DFT results

Crystal; Space group; Case; Theory; Remark; Result
melt-quenched amorphous C89H11 (3.221 g/cc); -; -; r²SCAN+rVV10; "a learned potential made the glass; the glass is under strong stress; this method failed its lab check; its conductivities tend to be low"; "thermal conductivity (Allen-Feldman, 100 K) 0.482 W/(m K); thermal conductivity (Allen-Feldman, 150 K) 0.972 W/(m K); thermal conductivity (Allen-Feldman, 200 K) 1.49 W/(m K); thermal conductivity (Allen-Feldman, 250 K) 1.97 W/(m K); thermal conductivity (Allen-Feldman, 400 K) 3.05 W/(m K); thermal conductivity (Allen-Feldman, 500 K) 3.50 W/(m K)"
Ca2Ag3GaSn4; P-4m2; -; r²SCAN; -; "unscreened Drude plasma frequency ħω_p 4.67 eV; smallest eigenvalue of the unscreened plasma frequency tensor 1.53 eV; lowest plasmon energy ħω_pl 12.21 eV; fraction of incident sunlight absorbed by an opaque specimen 40 %; VLT (10 nm film) 21 %; width of the hyperbolic region 0.44 eV"
amorphous Si56Al25Y19 oxynitride with 24% N; -; -; a learned potential; -; "mass density ρ_m 3.214 g/cm³; atomic density 78.259 atoms/nm³; cation coordination number (average) 4.548"
ordered RbAgSe0.5S0.5; Amm2, orthorhombic; -; r²SCAN+rVV10; -; "hole effective mass along the b axis 0.75 m_0; effective mass of holes in the a direction 1.4 m_0; hole eff. mass (c direction) 8.4 m_0"
WSF4; Pca2_1, orthorhombic; -; r²SCAN+U+rVV10; -; "calculated smallest direct gap 3.38 eV; calculated electronic band gap E_g with SOC included 3.24 eV; calculated smallest direct gap including spin–orbit coupling (SOC) 3.24 eV"
Ir6SrSiAs3; P-6m2, hexagonal; -; r²SCAN; -; "Im ε_inter at ħω = 0.5 eV 60; Im ε_inter at ħω = 0.75 eV 35; Im ε_inter at ħω = 1 eV 24; Im ε_inter at ħω = 1.25 eV 14; Im ε_inter at ħω = 1.5 eV 14; Im ε_inter at ħω = 2 eV 18"
MgB2N2; R-3m, rhombohedral; -; r²SCAN; -; "D_calc 3.40 g/cm³; decomposition energy ΔE_d (compound minus competing phases) 409 meV per atom; energy of cohesion 5.43 eV atom⁻¹"
(110)-oriented ZnPt4Fe surface; P4/mmm, tetragonal; 5.8 Å film; PBEsol; -; "average nearest-neighbor distance ⟨d_NN⟩ 2.601 Å; separation of the film's two opposite outermost atomic planes 4.205 Å; shortest interatomic contact 2.568 Å"
ordered W0.5Mo0.5Ru3; P-6m2, hexagonal; -; PET-MAD-S 1.6 (machine-learned potential); -; lowest zone-centre optic mode frequency (negative when imaginary) 100.7 cm⁻¹
Ni2S; Cmcm, orthorhombic; -; PBEsol+DMFT; -; "highest long-lived on-site d-electron moment in the paramagnetic (PM) phase 0.143 Bohr magnetons; largest equal-time local magnetic moment of any d shell 1.045 Bohr magnetons; quasi-particle mass in units of the bare band mass 1.533"
CuSn(NH3)2(OH)6; P-1; -; r²SCAN+rVV10; -; "H–O nearest-neighbor distance 0.98 Å; N–H nearest-neighbor distance 1.02 Å; Cu–O nearest-neighbor distance 1.98 Å; Sn–O nearest-neighbor distance 2.05 Å"
holmium thiophosphate (HoPS4); I4_1/acd, tetragonal; at 600 K; r²SCAN; -; "cubic force at classical thermal amplitudes (% of harmonic) 23; four-phonon percentage of the total scattering rate of heat-carrying phonons 11; Wigner coherence term as a percentage of total κ_L 36"